When electrons in CsTa(PO4)2 (C2/m) is calculated with r2SCAN+SOC, the Seebeck coefficient (1e+18 cm⁻³ doping, 300 K) is -583 μV K⁻¹, the Seebeck coefficient (1e+19 cm⁻³ doping, 300 K) is -385 μV K⁻¹, the Seebeck coefficient (1e+20 cm⁻³ doping, 300 K) is -192 μV K⁻¹ and the Seebeck coefficient (1e+21 cm⁻³ doping, 300 K) is -70 μV K⁻¹.
We ran r2SCAN with HSE06 band edges on selenium-site fluorine (FSe) in Ca₅S₄Se (C2/m, no. 12) (under the most favorable growth conditions for the defect) and found that its formation energy with the Fermi level at midgap is -0.38 eV.
When hafnia (C2/m, no. 12) is calculated with DFT (r2SCAN), the compression modulus is 183 GPa. Experimentally, HfO2 (PbCl2 type, Pnma) has a bulk modulus of 340 GPa.
We ran DFT (r2SCAN) on As₄Fe (C2/m, no. 12) and found that its electron DOS effective mass is 0.40 m_e, its effective density of states for electrons at room temperature is 6.4e+18 per cm³, its energy separation between the two lowest conduction bands is 0.48 eV, its effective mass (holes) is 0.24 m_e, its hole DOS effective mass is 0.77 m_e and its effective density of states in the valence band at room temperature is 1.7e+19 per cm³.
We ran r2SCAN with HSE06 band edges on a sulfur self-interstitial (Sᵢ) in Cd₃S₄Zn (P4̄3m, no. 215) (under the most favorable growth conditions for the defect) and found that its formation energy with the Fermi level at midgap is 1.57 eV.
We ran r2SCAN+U+rVV10 on Br₂I₄Tl₂V (C2/m, no. 12) and found that its average Bader charge of Tl is 0.66 e, its average Bader charge of V is 1.58 e, its average Bader charge of I is -0.47 e and its average Bader charge of Br is -0.50 e.
We ran DFT (r2SCAN) on VRh2Pt8 (C2/m) and found that its V-3d N(E_F) per eV per V atom is 1.23, its Rh-4d N(E_F) per eV per Rh atom is 1.55 and its Pt-5d N(E_F) per eV per Pt atom is 0.91.
We ran DFT (r2SCAN) on AgF₆K₂Rh (Fm3̄m, no. 225) and found that its electron DOS effective mass is 2.1 m_e, its effective density of states for electrons at room temperature is 7.7e+19 per cm³, its energy separation between the two lowest conduction bands is 1.05 eV, its effective mass (holes) is 15 m_e, its hole DOS effective mass is 30 m_e and its effective density of states in the valence band at room temperature is 4.2e+21 per cm³.